r²SCAN+rVV10 gives C6H14O6 (space group P21, no. 4) a rigidity modulus of 9.7 GPa, a Young's modulus of 25.6 GPa, a Poisson coefficient of 0.32, a ρ_calc of 1.59 g cm⁻³, a bulk modulus −V(∂P/∂V) of 22.6 GPa and an AU of 1.9.
r2SCAN predicts that Zn2TiON2 (space group P63mc) has a rigidity modulus of 55 GPa and a Young's modulus of 149 GPa.
r2SCAN predicts that Ba1 O6 Pa1 Ta1 (space group P312, no. 149) has a rigidity modulus of 33 GPa and a Young's modulus of 88 GPa.
r2SCAN predicts that Al1 Sc2 Zr1 (space group P4/mmm, no. 123) has a rigidity modulus of 48.4 GPa, a Young's modulus of 120 GPa, a Poisson coefficient of 0.24, a ρ_calc of 3.98 g cm⁻³, a bulk modulus −V(∂P/∂V) of 78.0 GPa and an AU of 2.4.
r2SCAN predicts that Co1 Mg4 Sn1 (space group Immm, no. 71) has a rigidity modulus of 19.5 GPa, a Young's modulus of 51.8 GPa, a Poisson coefficient of 0.33, a ρ_calc of 3.70 g cm⁻³, a bulk modulus −V(∂P/∂V) of 48.9 GPa and an AU of 4.4.
r2SCAN predicts that Nb1 Ni1 Si1 (space group Pnma, no. 62) has a rigidity modulus of 105 GPa and a Young's modulus of 272 GPa.
r²SCAN+U+rVV10 gives Al1 F6 Mo1 (space group R-3, no. 148) a rigidity modulus of 39 GPa and a Young's modulus of 89 GPa.
r2SCAN gives Fe3AuN (space group Pm-3m) a rigidity modulus of 88.2 GPa, a Young's modulus of 231 GPa, a Poisson coefficient of 0.31, a ρ_calc of 10.7 g cm⁻³, a bulk modulus −V(∂P/∂V) of 200 GPa and an AU of 0.14.